At the r²SCAN with HSE06 band edges level, interstitial H in Ba(N3)2 (space group P21/m) shows a zero phonon line (electron capture at charge +1) of 2.95 eV, a relaxation energy (electron capture at charge +1) of 1.96 eV, a mean phonon energy (electron capture at charge +1) of 73 meV, a classical barrier to nonradiative capture (electron capture at charge +1) of 0.13 eV, an emission peak if radiative (electron capture at charge +1) of 0.99 eV and an emission width at 300 K (electron capture at charge +1) of 0.95 eV.

At the r²SCAN with HSE06 band edges level, Al incorporated on the Ti sublattice (Al_{Ti}) in baddeleyite titanium dioxide shows a zero phonon line (electron capture at charge 0) of 3.30 eV, a relaxation energy (electron capture at charge 0) of 0.70 eV, a mean phonon energy (electron capture at charge 0) of 67 meV, a lower bound on the Huang Rhys factor (electron capture at charge 0) of 10.5, a classical barrier to nonradiative capture (electron capture at charge 0) of 2.45 eV and an emission peak if radiative (electron capture at charge 0) of 2.61 eV.